Compound & Space group & Functional & Calculated Kane energy E$_{P}$ of the lowest direct interband transition [eV] \\
\hline
SeSi & Pnma & r2SCAN meta-GGA & 0.22 \\